Computed values

Calculations on CaHfO$_{3}$ (#148) with r²SCAN, harmonic yield a frequency of the lowest-lying optic mode at the Brillouin-zone centre (r²SCAN, imaginary taken as negative) of 124 cm-1, a highest optical phonon frequency at the Gamma point calculated with r2SCAN without LO/TO splitting of 666 cm-1, a DFT (r2SCAN) frequency of the lowest-lying period-doubling lattice mode (imaginary taken as negative) of 69 cm-1, a frequency of the leading phonon instability in r²SCAN (negative, 0 if no mode is unstable) of 0 cm-1, an ω$_{max}$ (r2SCAN) of 686 cm-1 and a ⟨ω$_{ph}$⟩ (r2SCAN) of 336 cm-1.

Calculations on a neutral Al vacancy in Al2WO6 (P42/mnm) (Al-rich) with DFT-r2SCAN yield an E$_{f}$ of 11.41 eV.

With DFT-r2SCAN, we obtain for MgVPt6 (P4/mmm) a shear modulus μ of 104 GPa, a Young's modulus E of 270 GPa, a Poisson's ratio of 0.30, a ρ$_{calc}$ of 17.3 g/cm3, a bulk modulus of 231 GPa and an elastic anisotropy index Aᵁ of 0.22.

With DFT-PBEsol, we obtain for Co$_{8}$Pt (#139) a total magnetic moment per atom of 1.50 Bohr magnetons per atom.